{"compound": "Mg5AgIn4", "space_group": "P4/mmm", "method": "DFT (r2SCAN)", "ρλ along the worst axis [×10⁻¹⁶ Ω m²]": 11.5}
{"compound": "hexagonal Y3RuIn3Ge2", "space_group": "No. 189", "method": "DFT (r2SCAN)", "ρλ along the worst axis [×10⁻¹⁶ Ω m²]": 61.3}
{"compound": "monoclinic Y4Pd2InGe4", "space_group": "No. 12", "method": "DFT (r2SCAN)", "ρλ along the worst axis [×10⁻¹⁶ Ω m²]": 84.5}
{"compound": "orthorhombic FeCo4Pt5", "space_group": "No. 47", "method": "DFT (r2SCAN)", "ρλ along the worst axis [×10⁻¹⁶ Ω m²]": 11.9, "transport spin polarization [%]": 58}
{"compound": "orthorhombic ScRuSn", "space_group": "No. 63", "method": "DFT (r2SCAN)", "ρλ along the worst axis [×10⁻¹⁶ Ω m²]": 17.0}
{"compound": "tetragonal NbCuGa2", "space_group": "No. 123", "method": "DFT (r2SCAN)", "ρλ along the worst axis [×10⁻¹⁶ Ω m²]": 17.3}
{"compound": "Y3CTe2", "space_group": "C2/c", "method": "r2SCAN+rVV10", "ρλ along the worst axis [×10⁻¹⁶ Ω m²]": 50.2}
{"compound": "orthorhombic BiCoSe", "space_group": "No. 31", "method": "DFT (r2SCAN)", "ρλ along the worst axis [×10⁻¹⁶ Ω m²]": 152}